Calculated properties

r2SCAN+U run on NaUO3 (space group Pnma) finished: isochoric heat capacity (50 K) = 21.0 J/(mol K), isochoric heat capacity (100 K) = 54.5 J/(mol K), isochoric heat capacity (200 K) = 91.5 J/(mol K), isochoric heat capacity (298 K) = 106.0 J/(mol K), isochoric heat capacity (600 K) = 119.0 J/(mol K), isochoric heat capacity (1000 K) = 122.5 J/(mol K) [experimental value: heat capacity = 108.87 J/(mol K) (298.15 K, adiabatic calorimetry)]
r2SCAN+rVV10 run on AsP (space group R-3m) finished: isochoric heat capacity (50 K) = 11.6 J/(mol K), isochoric heat capacity (100 K) = 25.8 J/(mol K), isochoric heat capacity (200 K) = 40.2 J/(mol K), isochoric heat capacity (298 K) = 45.0 J/(mol K), isochoric heat capacity (600 K) = 48.6 J/(mol K), isochoric heat capacity (1000 K) = 49.4 J/(mol K)
r2SCAN meta-GGA run on cubic Ti6Ga2O (space group Fm-3m) finished: isochoric heat capacity (50 K) = 30.6 J/(mol K), isochoric heat capacity (100 K) = 103.5 J/(mol K), isochoric heat capacity (200 K) = 174.6 J/(mol K), isochoric heat capacity (298 K) = 198.0 J/(mol K), isochoric heat capacity (600 K) = 216.9 J/(mol K), isochoric heat capacity (1000 K) = 221.4 J/(mol K)
r2SCAN+U run on rhombohedral SrMn(SeO4)2 (space group R-3) finished: isochoric heat capacity (50 K) = 56 J/(mol K), isochoric heat capacity (100 K) = 116 J/(mol K), isochoric heat capacity (200 K) = 186 J/(mol K), isochoric heat capacity (298 K) = 223 J/(mol K), isochoric heat capacity (600 K) = 272 J/(mol K), isochoric heat capacity (1000 K) = 289 J/(mol K)
r2SCAN+U run on Ba3CrNb2O9 (space group P-3m1) finished: isochoric heat capacity (50 K) = 48 J/(mol K), isochoric heat capacity (100 K) = 130 J/(mol K), isochoric heat capacity (200 K) = 249 J/(mol K), isochoric heat capacity (298 K) = 304 J/(mol K), isochoric heat capacity (600 K) = 354 J/(mol K), isochoric heat capacity (1000 K) = 366 J/(mol K)
r2SCAN meta-GGA run on trigonal SrRuOsO6 (space group P312) finished: isochoric heat capacity (50 K) = 31.5 J/(mol K), isochoric heat capacity (100 K) = 72.0 J/(mol K), isochoric heat capacity (200 K) = 135.0 J/(mol K), isochoric heat capacity (298 K) = 171.0 J/(mol K), isochoric heat capacity (600 K) = 207.9 J/(mol K), isochoric heat capacity (1000 K) = 218.7 J/(mol K)
r2SCAN meta-GGA run on orthorhombic Al2O3 (space group Pbca) finished: isochoric heat capacity (50 K) = 1.5 J/(mol K), isochoric heat capacity (100 K) = 13.5 J/(mol K), isochoric heat capacity (200 K) = 51.5 J/(mol K), isochoric heat capacity (298 K) = 79.0 J/(mol K), isochoric heat capacity (600 K) = 110.0 J/(mol K), isochoric heat capacity (1000 K) = 119.0 J/(mol K) [experimental value: Al2O3 (hexagonal, R-3c): heat capacity = 79 J/(mol K)]
r2SCAN+rVV10 run on La3CuGeSe7 (space group P63) finished: isochoric heat capacity (50 K) = 118 J/(mol K), isochoric heat capacity (100 K) = 216 J/(mol K), isochoric heat capacity (200 K) = 272 J/(mol K), isochoric heat capacity (298 K) = 287 J/(mol K), isochoric heat capacity (600 K) = 296 J/(mol K), isochoric heat capacity (1000 K) = 298 J/(mol K)
r2SCAN meta-GGA run on rhombohedral Cs4CaMg3F12 (space group R-3m) finished: isochoric heat capacity (50 K) = 122 J/(mol K), isochoric heat capacity (100 K) = 250 J/(mol K), isochoric heat capacity (200 K) = 388 J/(mol K), isochoric heat capacity (298 K) = 440 J/(mol K), isochoric heat capacity (600 K) = 482 J/(mol K), isochoric heat capacity (1000 K) = 492 J/(mol K)
r2SCAN+rVV10 run on monoclinic TaSe3 (space group P21/m) finished: isochoric heat capacity (50 K) = 28.4 J/(mol K), isochoric heat capacity (100 K) = 65.2 J/(mol K), isochoric heat capacity (200 K) = 88.8 J/(mol K), isochoric heat capacity (298 K) = 94.4 J/(mol K), isochoric heat capacity (600 K) = 98.4 J/(mol K), isochoric heat capacity (1000 K) = 99.2 J/(mol K)
r2SCAN+rVV10 run on PSe (space group C2/m) finished: isochoric heat capacity (50 K) = 17.0 J/(mol K), isochoric heat capacity (100 K) = 27.6 J/(mol K), isochoric heat capacity (200 K) = 39.6 J/(mol K), isochoric heat capacity (298 K) = 44.4 J/(mol K), isochoric heat capacity (600 K) = 48.4 J/(mol K), isochoric heat capacity (1000 K) = 49.4 J/(mol K)
r2SCAN+rVV10 run on tetragonal Ag2GaAlTe4 (space group I-4) finished: isochoric heat capacity (50 K) = 92.8 J/(mol K), isochoric heat capacity (100 K) = 146.4 J/(mol K), isochoric heat capacity (200 K) = 181.6 J/(mol K), isochoric heat capacity (298 K) = 190.4 J/(mol K), isochoric heat capacity (600 K) = 197.6 J/(mol K), isochoric heat capacity (1000 K) = 198.4 J/(mol K)